Calculated properties

Formula & Symmetry & Method & ρλ product along the least favorable axis [×10⁻¹⁶ Ω m²] \\
\hline
Sr$_{2}$Ga$_{2}$Al & C2/m & r²SCAN & 64.6 \\